First-principles data

When Ca2MnPaO6 (P2_1/c, #14) is calculated with r2SCAN+U, the ΔHf is -3.3 eV atom⁻¹.
When Ca3La4O9 (R3, #146) is calculated with GW (G0W0@r2SCAN), the quasiparticle weight at the valence band maximum is 0.76 and the quasiparticle residue at the bottom of the conduction band is 0.82.
We ran r2SCAN meta-GGA on Zr3TaZn8 (R3m) and found that its compression modulus is 125 GPa.
When amorphous Al0.7Si0.3O1.65 on Si is calculated with dielectric-dependent PBE0 (remark: a learned potential made the glass; this method failed its lab check), the calculated Eg,ins is 7.867 eV.
We ran r2SCAN meta-GGA on Ti2GaC (R-3m) and found that its volume per atom is 14 A^3/atom.
We ran r2SCAN meta-GGA on Pd8Ge2P (C2/m, #12) and found that its compression modulus is 166 GPa.
When a Ti(V) center in V2MoB6 (P6/mmm, #191) (substitution level 1/6) is calculated with BLYP (remark: doubtful: it includes the strain energy of another functional's geometry), the substitution energy is -1.1 eV.
We ran r2SCAN meta-GGA on TaNb14Ru (P4/mmm, #123) and found that its unscreened free-electron (Drude) plasma energy is 6.99 eV, its lowest-energy plasmon is 10.59 eV, its −ε1/ε2 at 633 nm is 0.15, its αs (opaque sample) is 31 %, its visible light transmission (VLT) through a 10 nm film is 18 % and its spectral width of the hyperbolic regime is 0.00 eV.